monoclinic Sn3Gd8O8 [C2/m], Mössbauer hyperfine parameters of 155Gd / r²SCAN / mean IS (vs. SmPd3 source): 0.49 mm/s